According to HSE, ZnSnAs2 (100) on a MgSiAs2 (001) substrate (remark: not checked against measurements) has a band offset VBM(ZnSnAs2) − VBM(MgSiAs2) of 0.42 eV and a band offset CBM(ZnSnAs2) − CBM(MgSiAs2) of -0.67 eV.
According to r²SCAN, LaP5 [P21/m] has an effective mass of electrons of 0.52 m0.